First-principles data

Calculations on NaNiFeF6 (#163) with r2SCAN+U yield a 3d-projected electron count per Ni site in the occupied bands of 8.1, a centre of gravity of the occupied Ni 3d states with respect to the top of the valence band of -1.31 eV, a 3d-projected electron count per Fe site in the occupied bands of 5.5, a centre of gravity of the occupied Fe 3d states with respect to the top of the valence band of -5.45 eV, a 2p-projected electron count per F site in the occupied bands of 5.7 and a centre of gravity of the occupied F 2p states with respect to the top of the valence band of -2.63 eV.

Calculations on SrAg2SnSe2S2 (#5) with r2SCAN + spin-orbit coupling (remark: The undoped crystal's own electrons and holes change the coefficient by 10 μV/K or more up to 10¹⁸ per cm³ at 600 K and up to 10¹⁹ at 900 K, and the second set's often at heavier doping and lower temperature too. Those values hang on the gap, and on giving electrons and holes the same relaxation time. r2SCAN usually makes a gap too narrow. HSE06 gives these bands a gap of 0.83 eV) yield an intrinsic conductivity per relaxation time σ/τ at 300 K along the least conductive axis of 0.00040 ×10¹⁸ per Ω m s, an intrinsic conductivity per relaxation time σ/τ at 600 K along the least conductive axis of 0.039 ×10¹⁸ per Ω m s and an intrinsic conductivity per relaxation time σ/τ at 900 K along the least conductive axis of 0.22 ×10¹⁸ per Ω m s.

Calculations on TlMgVBr6 (C2) with r2SCAN+U+rVV10 shifted to the HSE06 gap yield a refractive index for 589 nm light polarised at an angle of 32° to the a-axis of 2.09, a refractive index at 589 nm for light polarized along b of 2.13 and a refractive index at 589 nm at 33° to the c axis of 2.24.

With r2SCAN, we obtain for Sr8PdAu2 (#12) a stiffness matrix element C44 of 6.3 GPa, a stiffness matrix element C55 of 12.6 GPa, a stiffness matrix element C66 of 11.2 GPa, a stiffness matrix element C15 of -3.3 GPa, a stiffness matrix element C25 of 0.8 GPa and a stiffness matrix element C35 of 1.1 GPa.